DFT results

crystal & symmetry & method & result \\
\hline
ordered Sn$_{0.75}$Si$_{0.25}$ & Imm2 & DFT (r2SCAN) & unit cell volume (16 atoms) 494.4 Å³ \\
Ru2FeV & Fm-3m & DFT (PBEsol) & unit cell volume (16 atoms) 206.3 Å³ \\
CoNiSi$_{4}$ & C2/m & PET-OMat-S (machine-learned potential) & unit cell volume (24 atoms) 310.7 Å³ \\
CoFe & Fd$\bar{3}$m & DFT (PBE) & unit cell volume 364.7 Å³; number of formula units Z 16 \\